{"formula": "TiW2Os3N2", "sg": "P-3m1", "xc": "DFT-r2SCAN", "density [g/cm³]": 17.28, "cohesive energy [eV/atom]": 7.35, "states at Fermi level [per eV per atom]": 0.40}
{"formula": "NaAlSn2", "sg": "P2_12_12_1", "xc": "DFT-PBE", "density [g/cm³]": 4.24, "energy above competing phases [meV/atom]": 4, "cohesive energy [eV/atom]": 2.82}